According to r2SCAN+rVV10, orthorhombic GeAsSe (Pnna, #52) (at a temperature of 600 K) has a third- to second-order force ratio F3/F2 in percent at classical thermal displacements of 22, a percent 4-phonon contribution to τ⁻¹ of heat-carrying phonons of 18 and a percentage contribution of tunneling to thermal conductivity of 8.

At the DFT-r2SCAN level, orthorhombic Ca₃PbH₂ (Cmcm, #63) (at a temperature of 300 K) shows a third- to second-order force ratio F3/F2 in percent at classical thermal displacements of 20, a percent 4-phonon contribution to τ⁻¹ of heat-carrying phonons of 9 and a percentage contribution of tunneling to thermal conductivity of 7.